First-principles data

Q: What does r²SCAN give for CaLaY2S4 [P2/m]?
A: The mean Bader basin volume (Ca) is 13.4 Å³, the mean Bader basin volume (La) is 22.2 Å³, the mean Bader basin volume (Y) is 15.5 Å³ and the mean Bader basin volume (S) is 28.6 Å³.

Q: What does r²SCAN give for Cu6OF11 [P1]?
A: The bulk over shear modulus is 2.71, the longitudinal sound speed is 5.33 km/s, the transverse sound speed is 2.65 km/s, the mean sound speed is 2.97 km/s, the Debye temperature is 396 K and the minimum lattice thermal conductivity is 1.2 W/(m K).

Q: What does MACE-MPA-0 (machine-learned potential) give for Pb3Zn2S2Te3 [Cm]?
A: The formation energy is -0.40 eV/atom.

As measured, Ti0.75Mo0.25 (alloy, bcc (β), Im-3m) has a Debye temperature of 320 K (calorimetric, low-temperature specific heat).
Task: estimate the PBEsol result for Ti3Mo [Immm].
Answer: Poisson's ratio (Hill average) 0.331, longitudinal speed of sound in a polycrystal 5.795 km/s, transverse speed of sound in a polycrystal 2.911 km/s and elastic Debye temperature 385.2 K

Task: estimate the r²SCAN result for Fe2RhPd [P4/mmm].
Answer: states at the Fermi level per eV per atom of its element (Fe 3d) 1.05, states at the Fermi level per eV per atom of its element (Rh 4d) 0.30 and states at the Fermi level per eV per atom of its element (Pd 4d) 0.25

Q: What does r²SCAN give for Ba3CuTi2O8 [C2/m]?
A: The formation energy is -2.89 eV/atom.

Q: What does r²SCAN give for NbP2 (niobium diphosphide) [C2/m]?
A: The volume is 16.1 Å³/atom.

Task: estimate the MACE-MPA-0 (machine-learned potential) result for I substituting for S in stannite Cu2CdSnS4 [I-42m] (1 in 16).
Answer: substitution energy 0.68 eV